Calculated properties

InGaPAs in Cm
functional: r2SCAN meta-GGA
conventional cell volume (24 atoms): 579.6 Å³